Computed values

r2SCAN predicts that WVO₄ (space group Imm2) (remark: doubtful) has a cell volume (12 atoms) of 214.1 Å³.
PET-OMAD-S+D3(BJ) (machine-learned potential) predicts that Ca₅AsP₇ (space group Cm) has a cell volume of 547.5 Å³ and a number of atoms in the cell of 26.